DFT results

We ran r2SCAN+rVV10 on MnSbSe₄ [C2/m, no. 12] (at T = 600 K) (remark: metallic, and in good metals electrons carry most of the heat; the lattice part leaves out scattering by electrons, so may be too high) and found that its lattice heat conductivity is 3.4 W/m-K, its monoisotopic lattice thermal conductivity is 3.4 W/m-K, its κ_L at 100 nm grain size is 2.6 W/m-K, its lattice thermal diffusivity is 2.0 mm²/s, its C_V is 1.71 MJ/(m³ K) and its specific-heat-weighted anharmonic phonon linewidth in percent of frequency is 2.4.

When Mg₃WN₄ [Pmn2₁, no. 31] (at T = 600 K) is calculated with r2SCAN, the lattice heat conductivity is 17 W/m-K, the monoisotopic lattice thermal conductivity is 17 W/m-K, the κ_L at 100 nm grain size is 9.1 W/m-K, the lattice thermal diffusivity is 5.7 mm²/s, the C_V is 2.91 MJ/(m³ K) and the specific-heat-weighted anharmonic phonon linewidth in percent of frequency is 1.6.